Computed values

Formula; Space group; Theory; Result
MnFePtNi5; #38; DFT-PBEsol; unit cell volume (Z = 2) 182.5 Å³
TiPo2O6; #60; DFT-HSE06; volume of the unit cell (36 atoms) 468.7 Å³
Zn(OH)F; #19; DFT-HSE06; "volume of the conventional unit cell 145.6 Å³; number of formula units Z 4"
SrCuSb; #187; DFT-r2SCAN; "volume of the unit cell 79.11 Å³; number of atoms in the cell 3"
Ga2Al2AsP3; #42; GFN1-xTB (tight binding); "unit cell volume 704.5 Å³; number of atoms in the cell 32"
open-framework Si (Si24); -; SevenNet-0 (machine-learned potential); "conventional cell volume 528.4 Å³; number of atoms in the cell 24"
Y7Ru2Bi2; #44; DFT-r2SCAN; "cell volume V 605.7 Å³; number of formula units Z 2"
ZrCu2Zn; Fm-3m; DFT-PBEsol; unit-cell volume (16 atoms) 230.2 Å³
BaNiN; #62; DFT-r2SCAN; "volume of the conventional unit cell (Z = 4) 244.0 Å³; volume per atom 20.33 Å³"
ordered Mg0.5Hg0.5Se; #8; SevenNet-0 (machine-learned potential); "unit cell volume 462.5 Å³; number of atoms in the cell 16"
Lu6NbO12; R-3; DFT-PBEsol; conventional cell volume (hexagonal axes, 57 atoms) 716.5 Å³
Y3Pd2Mg4; C2/m; DFT-PBEsol; unit cell volume (Z = 2) 419.0 Å³
PtF4; #109; PET-OMAD-S (machine-learned potential); unit cell volume (Z = 4) 261.9 Å³
LiRuAl2; Fm-3m; DFT-PBEsol; "volume of the unit cell (Z = 4) 213.8 Å³; volume per atom 13.36 Å³"
RbDy2CuS4; #63; DFT-r2SCAN; "volume of the conventional unit cell 745.3 Å³; number of formula units Z 4"
Zr2OS3; #11; r²SCAN+rVV10; volume of the unit cell (12 atoms) 244.7 Å³
NiPtSn2; #58; DFT-r2SCAN; volume of the unit cell (Z = 2) 150.2 Å³
Sc4PdAg; #65; HISS+SOC; "cell volume (12 atoms) 259.5 Å³; volume per atom 21.62 Å³"
CrB-type SrGe; -; DFT-r2SCAN; unit cell volume (Z = 4) 230.2 Å³
Ba2Au; P-3m1; SevenNet-l3i5 (machine-learned potential); unit cell volume (Z = 1) 155.1 Å³
Mg3Cd2ZnO6; #156; DFT-PBEsol; "unit-cell volume 159.3 Å³; number of atoms in the cell 12"
NaScSe2; #166; HSE06+D3; "conventional cell volume (hexagonal axes) 258.6 Å³; number of atoms in the cell 12"
Mg3PI3; #6; WC; volume of the conventional unit cell (Z = 1) 241.0 Å³
C10H4F3NO2S; #14; r²SCAN+D3(BJ); "volume of the unit cell 917.7 Å³; number of atoms in the cell 84"